compound & space group & theory & result \\
\hline
C2H4NaO6P & #13 & r²SCAN+rVV10 & valence-band hole effective mass at an angle of 3° to a 6.3 mₑ; effective hole mass along a direction tilted 3° from the normal to the a–b plane 17 mₑ; hole effective mass along [010] 27 mₑ \\
C32H24Br4N8O10Zn & #2 & r²SCAN+rVV10 & valence-band hole effective mass at an angle of 7° to a 1.6 mₑ; hole effective mass at 18° from [10−1] 5.0 mₑ \\
Cs4VS4 & #137 & r²SCAN+rVV10 & ab-plane hole mass 7.1 mₑ; c-axis hole effective mass 2.8 mₑ \\
iron(II) niobate (FeNb2O6) & #136 & r²SCAN+U & c-axis hole effective mass 9.2 mₑ \\